Computed values

We ran r²SCAN on HfNF [R3̄m] and found that its driving force (−ΔE) for reaction with solid copper is 0.00 eV per Cu atom and its mass of Cu taken up in step 1 relative to initial sample mass is 0.0 %.